| compound | symmetry | theory | result |
|---|---|---|---|
| Pd9CaSr2 | R-3m | DFT (r2SCAN) | volume of the conventional unit cell (hexagonal axes) 684.7 Å³; number of atoms in the cell 36 |
| diindium pentatelluride | I4/m | PET-OMat-S (machine-learned potential) | unit cell volume (14 atoms) 516.4 Å³; volume per atom 36.89 Å³ |
| CsRbPb2I6 | P4/mmm | DFT (PBEsol) | unit cell volume (10 atoms) 489.5 Å³; volume per atom 48.95 Å³ |
| Ni3BaGe3 | Pm-3n | DFT (r2SCAN) | volume of the conventional unit cell 276.5 Å³; number of atoms in the cell 14 |
| Ni2CaGe2 | I4/mmm | DFT (LDA) | unit cell volume 155.7 Å³; number of atoms in the cell 10; volume per atom 15.57 Å³ |
| HgPd2Te3 | P-3m1 | PW91 | unit-cell volume 306.5 Å³; number of atoms in the cell 12 |
| Co10VTa5 | Immm | PET-OMat-S (machine-learned potential) | conventional cell volume (32 atoms) 413.2 Å³ |
| Cu2NiW | P4/nmm | DFT (r2SCAN) | volume of the conventional unit cell (8 atoms) 98.80 Å³ |
| Bi2Sb4Se9 | P-1 | r²SCAN+D3(BJ) | conventional cell volume (Z = 1) 416.9 Å³ |
| Al2In2AsBi3 | Pmm2 | DFT (r2SCAN) | volume of the conventional unit cell (Z = 1) 260.4 Å³; volume per atom 32.55 Å³ |
| IrTe3 | P21/c | r²SCAN+rVV10 | unit cell volume (Z = 8) 894.4 Å³ |
| V2K2RbCsO7 | C2/m | DFT (r2SCAN) | cell volume (Z = 2) 504.1 Å³ |